{"compound": "CePuP2", "space_group": "R-3m", "method": "DFT (r2SCAN)", "m(Ce) [μ_B]": 0.77, "m(Pu) [μ_B]": 4.69, "m(P) [μ_B]": -0.11}
{"compound": "In2Ga2Se3Te", "space_group": "Pm, no. 6", "system": "neutral Ga-site vacancy (site 4 of 4), 32-atom cell, from the pure elements", "method": "r2SCAN+rVV10", "defect formation energy [eV]": 1.9}
{"compound": "Ti4Au2CN", "space_group": "P-3m1", "method": "DFT (r2SCAN)", "product of resistivity and electron mean free path along the least favourable axis [×10⁻¹⁶ Ω m²]": 21.3}
{"compound": "Y2Ir3Cu", "space_group": "R-3m, no. 166", "method": "DFT (r2SCAN)", "bulk modulus B0 [GPa]": 182}
{"compound": "LaBi3", "system": "(100) film, about 9 Å thick ({110} on the underlying tetragonal axes), with Mg for the outermost Bi", "method": "hybrid DFT (HSE06)", "electron work function [eV]": 3.4}
{"compound": "Ba12Sr6Mg", "space_group": "R-3, no. 148", "method": "DFT (r2SCAN)", "elastic tensor component C15 [GPa]": -0.5}
{"compound": "LaMg2InGe", "space_group": "I4mm", "method": "DFT (r2SCAN)", "interband ε2 averaged over 800–2500 nm": 32}
{"compound": "rhombohedral Bi(0001)/cubic LaAlO3(110) stack", "method": "r2SCAN+rVV10", "minimum distance across the interface d_min [Å]": 3.02, "interface dipole Δ [eV]": 0.04}